First-principles data

At the DFT (PBE) level, Ba2GaFeO4F2 (I4/mmm) (remark: another spin order may be lower) shows a magnetic moment of 4.32 μB per formula unit.
At the r2SCAN+U level, Rb3Cr2Cl9 (R3m) shows a magnetic moment of 0.00 μB per formula unit.
According to r2SCAN+rVV10, AuSb2O6 (P-1) has a magnetic moment of 0.00 μB per formula unit.
At the DFT (r2SCAN) level, Cd2InMo3Se8 (R-3m) shows a magnetic moment of 0.00 μB per formula unit.